Computed values

With r2SCAN+U, we obtain for the BaCr2(P2O7)2 (0 0 1) surface (P-1, no. 2) (outermost layer O, subsurface PO, from the bulk band edges) a surface ionization potential (IP) of 9.12 eV.
Calculations on KTlMn2Cl6 (C2/c, no. 15) with r2SCAN+U+rVV10 yield an energy above the convex hull of 90 meV atom⁻¹, a crystal density of 3.23 g/cm^3 and a formation energy per atom including spin-orbit coupling of -1.591 eV per atom.